Calculated properties

Calculations on cubic HgSnSr<sub>2</sub> (Pm-3m, cubic) with r2SCAN yield a volume of the unit cell (Z = 4) of 518.3 Å³.
Calculations on hexagonal Os<sub>2</sub>Sc (P6<sub>3</sub>/mmc, hexagonal) with RPBE yield a volume of the unit cell of 204.1 Å³ and a number of formula units Z of 4.
With GFN1-xTB (tight binding), we obtain for WMo3S5Se3 (Pm) (remark: doubtful: it relaxed to a cell whose proportions differ from the given one's by over 8%) a volume of the unit cell of 219.4 Å³, a number of formula units Z of 1 and a volume per atom of 18.28 Å³.
Calculations on orthorhombic BaGa<sub>2</sub>HgZn (Imm2, orthorhombic) with HSE06 yield a volume of the unit cell of 240.5 Å³ and a number of formula units Z of 2.
With HSE06, we obtain for orthorhombic Al<sub>3</sub>Sr<sub>2</sub> (Fdd2, orthorhombic) a volume of the unit cell of 1122 Å³ and a number of formula units Z of 8.
With LDA, we obtain for In2Ga3N3As2 (R3m) a volume of the unit cell (hexagonal axes, 30 atoms) of 489.2 Å³.
Calculations on orthorhombic Mo<sub>2</sub>NbP<sub>4</sub>Ta (Imm2, orthorhombic) with PBE yield a volume of the unit cell of 243.5 Å³, a number of formula units Z of 2 and a volume per atom of 15.22 Å³.
With PBE+U, we obtain for triclinic Cr<sub>2</sub>Li<sub>4</sub>O<sub>12</sub>Ti<sub>3</sub> (P-1, triclinic) a volume of the unit cell (Z = 1) of 212.1 Å³ and a volume per atom of 10.10 Å³.
With SevenNet-0 (machine-learned potential), we obtain for tetragonal Ga<sub>2</sub>NbRh<sub>3</sub> (P4/mmm, tetragonal) a volume of the unit cell of 87.59 Å³ and a number of formula units Z of 1.
With r²SCAN+rVV10, we obtain for orthorhombic CoGeLaPbSi (Imm2, orthorhombic) a volume of the unit cell of 203.5 Å³ and a number of formula units Z of 2.
With r2SCAN, we obtain for Cs2RbYCl6 (Fm-3m) a volume of the unit cell of 1492 Å³, a number of atoms in the cell of 40 and a volume per atom of 37.29 Å³.
With PET-OMat-S (machine-learned potential), we obtain for Ni2AgCu3 (Pm) a volume of the unit cell (6 atoms) of 74.37 Å³ and a volume per atom of 12.39 Å³.
With PBEsol, we obtain for TlSe-type thallium indium telluride a volume of the unit cell (16 atoms) of 503.9 Å³.
With r2SCAN, we obtain for tetragonal InMgPt<sub>2</sub> (P4/mmm, tetragonal) a volume of the unit cell of 66.00 Å³ and a number of formula units Z of 1.
With r2SCAN, we obtain for cubic boric oxide (I2<sub>1</sub>3, cubic) a volume of the unit cell of 2622 Å³ and a number of formula units Z of 12.
Calculations on tetragonal europium dicarbide (I4/mmm, tetragonal) with PBEsol yield a volume of the unit cell of 93.04 Å³ and a number of formula units Z of 2.